Computed values

formula  space group  system  functional  mean in-plane stress, positive in tension [GPa]
B2 CoFe  Pm-3m  (110) biaxial strain, ε = +4.5%  DFT (r2SCAN)  15.03
cubic CrIr7  Fm-3m  (111) biaxial strain, ε = +3%  DFT-PBEsol  20.14